Simulation summary

r2SCAN with HSE06 band edges run on dolomite-type MgSn(BO₃)₂, point defect Be_B finished: emission width at 300 K (electron capture at charge 0) = 0.77 eV
r2SCAN with HSE06 band edges run on Nb2 O15 P4 (P2₁), point defect Hᵢ finished: emission width at 300 K (hole capture at charge 0) = 0.61 eV
r2SCAN with HSE06 band edges run on orthorhombic Cu₂ZnSiS₄, point defect N_S, 2a position with (x, y, z) = (0, 0.68, 0.34) (remark: further charges may be stable) finished: emission width at 300 K (electron capture at charge 0) = 0.27 eV
r2SCAN with HSE06 band edges run on MgSiO₃ ilmenite, point defect P_Si finished: emission width at 300 K (hole capture at charge -1) = 0.93 eV
DD-RSH-CAM run on rhombohedral BaTiO₃, point defect Ru_Ba (remark: further charges may be stable) finished: emission width at 300 K (electron capture at charge +2) = 0.68 eV
r2SCAN+rVV10 with HSE06 band edges run on Al1 Ga1 Se5 Sr2 (Cmc2₁), point defect Fe_Ga finished: emission width at 300 K (hole capture at charge -1) = 0.34 eV
r2SCAN+rVV10 with HSE06 band edges run on P2 Pd3 S8 (P3̄m1), point defect Hᵢ (remark: further charges may be stable) finished: emission width at 300 K (hole capture at charge -1) = 0.44 eV
r2SCAN with HSE06 band edges run on Mg4Nb2O9 (P-3c1), Al on Mg's site, site 4d at 1/3 2/3 0.31 (remark: further charges may be stable) finished: emission width at 300 K (hole capture at charge 0) = 0.69 eV
r2SCAN with HSE06 band edges run on zincite (ZnO), point defect Pd_Zn finished: emission width at 300 K (hole capture at charge 0) = 0.47 eV
r2SCAN with HSE06 band edges run on chalcopyrite BeSnAs₂, point defect O_As finished: emission width at 300 K (hole capture at charge -2) = 0.20 eV
r2SCAN with HSE06 band edges run on Al2 Ca2 O5 (Fmmm), point defect V_Ca (remark: further charges may be stable) finished: emission width at 300 K (electron capture at charge -1) = 0.70 eV
r2SCAN with HSE06 band edges run on kieserite (MgSO₄·H₂O), point defect V_Mg finished: emission width at 300 K (electron capture at charge -1) = 0.96 eV